Computed values

formula & symmetry & theory & net spin magnetization [T] & lab value \\
\hline
W2MnRh9 intermetallic & P4/mmm & r2SCAN+SOC & 0.27 & - \\
Mn2Ni4Zn3 intermetallic & P-3m1 & r2SCAN+SOC & 0.99 & - \\
SrCrNiAs2 (strontium chromium nickel arsenide) & I-4m2 & r2SCAN+SOC & 0.24 & - \\
VCoPdPt intermetallic & I-4m2 & r2SCAN+SOC & 0.06 & - \\
Mn(BF4)2 & C2/m & r2SCAN+SOC & 0.48 & - \\
Ti2Co7 & Fmmm & r2SCAN+SOC & 1.02 & - \\
Hf2Fe3Ge (hafnium iron germanide) & P63/mmc & r2SCAN+SOC & 0.61 & - \\
LaCo5 intermetallic & Cmmm & r2SCAN+SOC & 1.04 & LaCo5 (P6/mmm): saturation magnetisation 0.911 T \\
FeNi2Pt intermetallic & P4/mmm & r2SCAN+SOC & 1.24 & - \\
MnPdPt2 & P4/mmm & r2SCAN+SOC & 0.93 & - \\
NiPd9Zn2 intermetallic & P4/mmm & r2SCAN+SOC & 0.14 & - \\
Sc6Co5Cu intermetallic & Immm & r2SCAN+SOC & 0.13 & - \\
MgZr3Co4 intermetallic & R-3m & r2SCAN+SOC & 0.22 & - \\
ZrNb2Fe9 intermetallic & R-3m & r2SCAN+SOC & 1.32 & - \\
Fe6B2P & Immm & r2SCAN+SOC & 1.77 & - \\
CaMnCoP2 (calcium manganese cobalt phosphide) & I-4m2 & r2SCAN+SOC & 0.27 & - \\
TiFe2B2 & I4/mmm & r2SCAN+SOC & 0.93 & - \\
Fr2RbFeF6 & Fm-3m & r2SCAN+SOC & 0.29 & - \\
C10H22MnN4O16P4 & P-1 & r2SCAN+SOC & 0.11 & - \\
HfZr3Co8 intermetallic & R3m & r2SCAN+SOC & 0.57 & - \\
ZrMoO4 (zirconium molybdenum oxide) & I41/amd & r2SCAN+SOC & 0.37 & - \\
FeCo2Ni intermetallic & Cmme & r2SCAN+SOC & 1.90 & - \\
Mn2Co2NiPtAl2 & P-4m2 & r2SCAN+SOC & 1.16 & - \\
KNaMoBr6 (potassium sodium molybdenum bromide) & P-31c & r2SCAN+SOC & 0.08 & - \\
VNi2Pt2 intermetallic & C2/m & r2SCAN+SOC & 0.14 & - \\
CrMn2Rh intermetallic & P4/mmm & r2SCAN+SOC & 0.97 & - \\
Co3PtN (cobalt platinum nitride) & Pm-3m & r2SCAN+SOC & 1.20 & - \\
SrCo2AsP & I4mm & r2SCAN+SOC & 0.16 & - \\
Rh2CrGe & Fm-3m & r2SCAN+SOC & 0.86 & - \\
Fe2Rh5ZnB2 (iron rhodium zinc boride) & P4/mbm & r2SCAN+SOC & 0.84 & - \\
MnCo2Ni8 intermetallic & C2/m & r2SCAN+SOC & 1.28 & - \\
CrMnAl4 intermetallic & P4/mmm & r2SCAN+SOC & 0.05 & - \\